Calculations on Fe3Co4Ge2 (P-3m1) with r²SCAN yield an ε″(633 nm) of 24.

With r²SCAN, we obtain for intermetallic Ta3Ga2 (P4/mbm) a Re εr at 633 nm wavelength of 3.3 and an ε″(633 nm) of 18.

Calculations on intermetallic Nb2RuAu (I4/mmm) with r²SCAN yield a Re εr at 633 nm wavelength of -5.2 and an ε″(633 nm) of 36.

With r²SCAN, we obtain for SrRuIrSi2 (strontium ruthenium iridium silicide) (I-4m2) a Re εr at 633 nm wavelength of 3.9 and an ε″(633 nm) of 15.